Simulation summary

With PBE, we obtain for Li3PrBi2 (#164) a volume of the unit cell of 144.6 Å³ and a number of formula units Z of 1.
With r2SCAN, we obtain for CsMg2Zn2Bi3 (#166) a unit cell volume (hexagonal axes) of 773.6 Å³ and a number of formula units Z of 3.
With HSE06, we obtain for V4N2PAs (#187) a cell volume of 88.04 Å³, a number of formula units Z of 1 and a volume per atom of 11.01 Å³.
With PBE, we obtain for K2WBr3I3 (#160) a unit cell volume (hexagonal axes, 27 atoms) of 1028 Å³ and a volume per atom of 38.09 Å³.
Calculations on Ge4SnSSe4 (R3m) with PBEsol (remark: doubtful: it relaxed to a cell whose proportions differ from the given one's by over 8%) yield a unit cell volume (hexagonal axes) of 668.2 Å³ and a number of formula units Z of 3.
With CHGNet 0.3.0 (machine-learned potential), we obtain for Hf3TiO8 (I-42m) a volume of the unit cell (24 atoms) of 266.2 Å³.
Calculations on Hf2RuRh (#225) with PET-OMAD-S (machine-learned potential) yield a conventional cell volume of 267.6 Å³ and a number of formula units Z of 4.
With PBE, we obtain for In5Al2Sb7 (R3m) a unit-cell volume (hexagonal axes, Z = 3) of 1468 Å³.